Simulation summary

Mg14ZnAl in Amm2 by r²SCAN → shear modulus 22.8 GPa, Young's modulus 58.0 GPa, Poisson ratio 0.27, density 2.09 g/cm³, hydrostatic bulk modulus 42.5 GPa, universal anisotropy index 0.10
Mg2Pd3Sn in P-3m1 by r²SCAN → shear modulus 39.5 GPa, Young's modulus 107 GPa, Poisson ratio 0.35, density 8.22 g/cm³, hydrostatic bulk modulus 119 GPa, universal anisotropy index 2.4
Zr2P in Pnma by r²SCAN → shear modulus 62.2 GPa, Young's modulus 161 GPa, Poisson ratio 0.29, density 6.29 g/cm³, hydrostatic bulk modulus 122 GPa, universal anisotropy index 1.5
SrMg4Au2 in P4_2/mnm by r²SCAN → shear modulus 24.1 GPa, Young's modulus 62.8 GPa, Poisson ratio 0.31, density 6.01 g/cm³, hydrostatic bulk modulus 53.2 GPa, universal anisotropy index 0.94
ZrCuSiP in P4/nmm by r²SCAN → shear modulus 96.4 GPa, Young's modulus 237 GPa, Poisson ratio 0.23, density 5.83 g/cm³, hydrostatic bulk modulus 145 GPa, universal anisotropy index 0.13
SrSe2O5 in P-1 by r²SCAN → shear modulus 19.4 GPa, Young's modulus 48.6 GPa, Poisson ratio 0.25, density 4.21 g/cm³, hydrostatic bulk modulus 31.9 GPa, universal anisotropy index 0.71
Ca3Cu4Si2 in C2/m by r²SCAN → shear modulus 26.9 GPa, Young's modulus 70.0 GPa, Poisson ratio 0.30, density 4.08 g/cm³, hydrostatic bulk modulus 57.5 GPa, universal anisotropy index 1.2
Ir2Zn11 in I-43m by r²SCAN → shear modulus 53.4 GPa, Young's modulus 140 GPa, Poisson ratio 0.31, density 9.99 g/cm³, hydrostatic bulk modulus 123 GPa, universal anisotropy index 0.21
YNiH3 in Cmcm by r²SCAN → shear modulus 64 GPa, Young's modulus 159 GPa
V7Co in I4/mmm by r²SCAN → shear modulus 61.3 GPa, Young's modulus 164 GPa, Poisson ratio 0.33, density 6.76 g/cm³, universal anisotropy index 0.54
La2PdPt in Amm2 by r²SCAN → shear modulus 20.3 GPa, Young's modulus 56.2 GPa, Poisson ratio 0.38, density 9.46 g/cm³, hydrostatic bulk modulus 79.8 GPa, universal anisotropy index 0.63
Ta4NbC4 in I4/m by r²SCAN → shear modulus 180 GPa, Young's modulus 446 GPa, Poisson ratio 0.24, density 13.1 g/cm³, hydrostatic bulk modulus 282 GPa, universal anisotropy index 0.25
Y5ScN6 in C2/m by r²SCAN → shear modulus 131 GPa, Young's modulus 315 GPa, Poisson ratio 0.20, density 5.62 g/cm³, hydrostatic bulk modulus 174 GPa, universal anisotropy index 0.01
Ba2GaBi5 in I4mm by r2SCAN+rVV10 → shear modulus 10.0 GPa, Young's modulus 25.8 GPa, Poisson ratio 0.30, density 8.23 g/cm³
ordered Rb0.5Na0.5ZnP in P-3m1 by r²SCAN → shear modulus 30.2 GPa, Young's modulus 73.4 GPa, Poisson ratio 0.21, density 3.64 g/cm³, hydrostatic bulk modulus 36.8 GPa, universal anisotropy index 1.8
Ni2ZnSi3 in R3m by r²SCAN → shear modulus 48 GPa, Young's modulus 131 GPa